r2SCAN with spin–orbit coupling run on MgInGaTe₄ (space group I4̄, no. 82) finished: ratio of electrical conductivity to relaxation time at 900 K without doping = 0.00072 ×10¹⁸ per Ω m s
r2SCAN with spin–orbit coupling run on Ag₂CdGeS₄ (space group Pna2₁, no. 33) finished: ratio of electrical conductivity to relaxation time at 900 K without doping = 0.0027 ×10¹⁸ per Ω m s
r2SCAN with spin–orbit coupling run on BaCuScSe₃ (space group Cmcm, no. 63) (remark: The undoped crystal's own electrons and holes change the coefficient by 10 μV/K or more up to 10¹⁸ per cm³ at 900 K, and the second set's often at heavier doping and lower temperature too. Those values hang on the gap, and on giving electrons and holes the same relaxation time. r2SCAN usually makes a gap too narrow. HSE06 gives these bands a gap of 1.37 eV) finished: ratio of electrical conductivity to relaxation time at 600 K without doping = 0.0013 ×10¹⁸ per Ω m s, ratio of electrical conductivity to relaxation time at 900 K without doping = 0.035 ×10¹⁸ per Ω m s
HSE06 with spin–orbit coupling run on CaMg₂Bi₂ (space group P3̄m1, no. 164) finished: ratio of electrical conductivity to relaxation time at 300 K without doping = 5.1e-05 ×10¹⁸ per Ω m s, ratio of electrical conductivity to relaxation time at 600 K without doping = 0.029 ×10¹⁸ per Ω m s, ratio of electrical conductivity to relaxation time at 900 K without doping = 0.32 ×10¹⁸ per Ω m s